Simulation summary

r2SCAN run on trirutile VTa2O6, (110) surface plane finished: work function Φ = 4.24 eV
r2SCAN run on orthorhombic Ce4ON3 (space group Cmmm, orthorhombic) finished: Bader partial charge averaged over Ce sites = 1.70 e, Bader partial charge averaged over O sites = -1.43 e, Bader partial charge averaged over N sites = -1.79 e
r2SCAN shifted to the HSE06 gap run on monoclinic Pb2InP3O11 (space group P2_1/c, monoclinic) finished: refractive index for 589 nm light polarised parallel to the b-axis = 1.83, RI (λ = 589 nm, ⊥ ab plane) = 1.84, refractive index n along [100] at λ = 589 nm = 1.86
HSE12s run on In2B2P3As (space group P-4m2) finished: C44 = 44.94 GPa, polycrystalline Poisson's ratio ν (Hill average) = 0.284, Vickers hardness HV from an empirical formula = 7.767 GPa, polycrystalline P-wave velocity = 5.969 km/s, polycrystalline shear wave velocity = 3.280 km/s, Debye temperature (elastic) = 413.9 K
PBEsol run on monoclinic GaIn3S4 (space group P2/m, monoclinic) (remark: doubtful: it relaxed to a cell whose proportions differ from the given one's by over 8%) finished: calculated largest spacing between adjacent energy levels near the Fermi level = 1.004 eV, calculated HOMO-LUMO energy gap ΔEHL = 1.004 eV
r2SCAN+rVV10 with HSE06 band edges run on Ni(111) (Fm-3m)/MgO(100) (Fm-3m) Schottky contact (remark: this method failed a lab check: a barrier's change between two metals on one substrate) finished: n-type SBH = 3.28 eV, p-type SBH = 3.42 eV
r2SCAN with the coupling to phonons run on cubic Sc7S8 (space group Fm-3m, cubic), spin-orbit: if heavy finished: γ (r2SCAN, with SOC correction if any) = 18.93 mJ/(mol K²)
r2SCAN run on amorphous Al52Ti40Sc8 oxide (remark: a learned potential made the glass) finished: static dielectric constant = 16.511
r2SCAN+rVV10 run on tetragonal In2FeSe4 (space group I-42m, tetragonal), 600 K finished: frequency at 50% cumulative lattice thermal conductivity = 34 cm^-1, frequency at 90% cumulative lattice thermal conductivity = 63 cm^-1
r2SCAN run on tetragonal Cu4GeO4 (space group P4_2/n, tetragonal) finished: E_f = -0.86 eV/atom
vdW-DF3-opt2 run on tetragonal ZnMgS2 (space group P-4m2, tetragonal), ε_biax = +1.5% in the (001) plane, all other strains zero finished: elastic strain energy = 3.957 meV per atom, mean in-plane stress σ∥ (positive = tensile) = 1.974 GPa
r2SCAN+rVV10 run on orthorhombic Ba3PN (space group Pmc2_1, orthorhombic) finished: average atomic basin volume of barium from Bader analysis = 29.3 Å^3, average atomic basin volume of phosphorus from Bader analysis = 45.9 Å^3, average atomic basin volume of nitrogen from Bader analysis = 20.5 Å^3
r2SCAN+rVV10 run on monoclinic Bi2AsS2 (space group C2/m, monoclinic), (20-3) surface plane, S-terminated, with S and As beneath, from the bulk band edges finished: surface electron affinity (EA) = 4.77 eV
r2SCAN+rVV10 run on PmInSnBr6 (space group P-31c) finished: me* = 1.90 m_e
rSCAN run on cubic Li4HF3 (space group Pm-3m, cubic), -0.75% uniaxial deformation along [111] finished: me* = 1.23 m_e
r2SCAN run on orthorhombic LiAgTe (space group Pnma, orthorhombic), at the lattice parameters of NaLiTe finished: lowest q = 0 optical phonon frequency ν_opt (minus sign if imaginary) = 12.88 cm^-1
r2SCAN+rVV10 run on Sr3SeS2 (space group Immm) finished: shortest Sr–S distance = 3.00 Å, shortest Sr–Se distance = 3.05 Å
r2SCAN+rVV10 run on rhombohedral Al2Ca3Se6 (space group R3, rhombohedral) finished: cell volume per atom = 27.7 Å³ per atom
HSE06+BSE run on H2CdO2 (space group Cm) finished: lowest direct exciton binding energy = 0.474 eV, n(589 nm) with excitonic effects = 1.851; vs experimental value: H2CdO2 (P-3m1): refractive index 1.7 (at 589 nm, along c)
HSE06 run on GaAl3BAs5 (space group Imm2) finished: calculated lowest direct band-gap energy E_dir = 1.470 eV
PBEsol run on rhombohedral ThB2C (space group R-3m, rhombohedral), (0001) surface plane finished: surface energy = 2.12 J m-2
r2SCAN+rVV10 run on amorphous Si52B42C6 (ρ = 2.485 g/cm³) (remark: a learned potential made the glass; this method failed its lab check; its conductivities tend to be low) finished: harmonic (Allen-Feldman) thermal conductivity at 600 K = 0.907 W/mK
r2SCAN+rVV10 run on trigonal TcAgCsBr6 (space group P312, trigonal) finished: shortest Tc–Br distance = 2.52 Å, shortest Ag–Br distance = 2.83 Å, shortest Cs–Br distance = 3.55 Å
r2SCAN+U+rVV10 run on TlAg2CrCl8 (space group P2/m) finished: size of the Cr NMR quadrupolar coupling CQ = 10.3 MHz, highest-frequency Cr NQR line = 5.18 MHz